Task: estimate the r2SCAN result for NiRuRh2 intermetallic (P4/mmm, No. 123).
Answer: total magnetic moment per atom 0.29 Bohr magnetons per atom

Task: estimate the r2SCAN result for Zr2S3Cl (R-3m, No. 166) (remark: the magnetic order is undecided).
Answer: total magnetic moment per atom 0.00 Bohr magnetons per atom

Q: What does r2SCAN give for tungsten copper aluminum silicide (W2CuAl4Si) (P-4m2, No. 115)?
A: The total magnetic moment per atom is 0.00 Bohr magnetons per atom.

Q: What does r2SCAN+U give for sodium barium iron oxide (NaBaFe3O6) (Ia-3, No. 206)?
A: The total magnetic moment per atom is 0.00 Bohr magnetons per atom.

Q: What does r2SCAN+rVV10 give for ordered Sn0.5Ge0.5F3 (R-3, No. 148)?
A: The total magnetic moment per atom is 0.00 Bohr magnetons per atom.

Q: What does PBEsol+U give for Gd3Pd2Rh4In3 intermetallic (Imm2, No. 44)?
A: The total magnetic moment per atom is 1.80 Bohr magnetons per atom.

Q: What does r2SCAN+U give for chromium tantalum oxide (Cr3Ta8O24) (Pmm2, No. 25)?
A: The total magnetic moment per atom is 0.08 Bohr magnetons per atom.

Task: estimate the r2SCAN+rVV10 result for B3Se2S (P-3m1, No. 164).
Answer: total magnetic moment per atom 0.00 Bohr magnetons per atom

Task: estimate the r2SCAN+rVV10 result for cadmium zinc beryllium telluride (Cd2ZnBe7Te10) (Pmm2, No. 25).
Answer: total magnetic moment per atom 0.00 Bohr magnetons per atom

Task: estimate the r2SCAN+rVV10 result for PaSbTe (P4/nmm, No. 129).
Answer: total magnetic moment per atom 0.00 Bohr magnetons per atom

Q: What does r2SCAN+U give for Tl3Zn2VF9 (P-3m1)?
A: The total magnetic moment per atom is 0.20 Bohr magnetons per atom.

Q: What does r2SCAN give for Be2GeSiN4 (I-4, No. 82)?
A: The total magnetic moment per atom is 0.00 Bohr magnetons per atom.